[GGA-PBEsol] Mg2AsP7 in P1: conventional cell volume = 197.8 Å³, number of atoms in the cell = 10, volume per atom = 19.78 Å³